Calculated properties

monoclinic ordered HfTa0.25Nb0.75N2 (Pm), neutral Ta on the Nb site (TaNb) (site 1 of 3), cell size N_atoms = 32 / r2SCAN-L / density of states within about 0.4 eV of the Fermi energy 0.263 states/eV per atom
SrPtSb-type BaPtAs(11-21) / DFT (r2SCAN) / WF 3.03 eV
rhombohedral W4Mo3Te6S8 (R3) / r2SCAN+rVV10 / volume 21.8 Å3/atom
scheelite lithium lutetium fluoride / hybrid DFT (HSE06) / high-frequency dielectric constant 2.21 / refractive index n 1.49 / birefringence magnitude 0.026 / sub-bandgap reflectance 0.038 / optical polarizability 4.70 Å³ per formula unit; vs experimental value: refractive index 1.49 (single crystal, at 1000 nm, along c)
Cu2Zn3(AsO4)4 (P1) / perturbation theory (r2SCAN+U) / electronic relative permittivity ε_el provided to AMSET 5.0
monoclinic Tl3Ce2BiS6 (C2/m) / r2SCAN+rVV10 / E above hull 1 meV atom⁻¹ / E_coh per atom 4.35 eV atom⁻¹ / crystal density 6.48 g cm⁻³ / formation energy E_f calculated with spin–orbit coupling (SOC) -1.217 eV atom⁻¹
cubic MgLa3Ru (Pm-3m), under biaxial strain of +0.5% in the (001) plane / DFT (PBEsol) / volume 32.7 Å3/atom
R3m ZrCl2(0001) on P41212 TeO2(100) / r2SCAN+rVV10 / work of separation per unit area 0.19 J/m2 / shortest interatomic distance across the interface 3.34 Å / dipole-induced potential shift at the interface -0.06 eV
KH3P2O6 (P21/c) / DFT (r2SCAN) / elastic constant C46 2.3 GPa
orthorhombic Zr3Co2 (Immm) / DFT (r2SCAN) / maximum spin moment within an atomic sphere 0.20 μ_B
Mg3Rh3Ge (R-3m) / DFT (r2SCAN) / crystal density 6.75 g cm⁻³ / energy relative to competing phases 22 meV atom⁻¹ / E_coh per atom 4.19 eV atom⁻¹ / total density of states (TDOS) at E_F 0.16 per eV per atom
rhombohedral ZnMnS2 (R3m) / hybrid DFT (HSE06) / calculated band gap E_g 3.12 eV
trigonal La6Ge2VS14 (P3) / DFT (r2SCAN) / electron density-of-states effective mass 2.1 m_e / effective density of states in the conduction band at 300 K 7.4e+19 cm^-3 / energy distance to the next-lowest conduction band with the same spin orientation 0.05 eV / hole DOS effective mass 12 m_e / N_v at 300 K 1.1e+21 cm^-3 / energy offset ΔE to the next same-spin valence band 0.07 eV
α-Ti3AlC2(0001)/tetragonal Pt3Ge(211) interface / r2SCAN+rVV10 / work of separation per unit area 4.98 J/m2 / shortest interatomic distance across the interface 2.44 Å / contact potential -0.599 eV
tetragonal Sc2FeIn (P4/mmm) / DFT (r2SCAN) / crystal density 5.56 g cm⁻³
orthorhombic strontium zirconate (Pnma), vacant O site (VO), 4c site (0.48, 0.25, 0.57), most favorable growth conditions for this defect / r2SCAN with HSE06 band edges (remark: further charges may be stable) / midgap formation energy -1.69 eV